Simulation summary

Ag5Br5F2 (space group C2/m, monoclinic) was studied in r2SCAN, where its DOS at the Fermi level equals 0.34 per eV per atom.
Ti6RhIr (space group Cmmm, orthorhombic) was studied in r2SCAN, where its DOS at the Fermi level equals 0.57 per eV per atom.
NiRh2S2 (space group Ibam, orthorhombic) was studied in r2SCAN, where its DOS at the Fermi level equals 0.24 per eV per atom.
Within r2SCAN, Ta6CrRu5 (space group Cmmm, orthorhombic) is found to have a DOS at the Fermi level of 0.87 per eV per atom.